Computed values

At the r2SCAN+rVV10 with HSE06 band edges level, SrSb$_2$O$_6$(10$\bar{1}$1) covered by CdZnTe$_2$(100) [zincblende (110)] shows a valence band offset ΔE$_v$ (positive if lower in SrSb$_2$O$_6$) of 2.70 eV and a conduction band offset ΔE$_c$ (positive if lower in SrSb$_2$O$_6$) of -0.624 eV.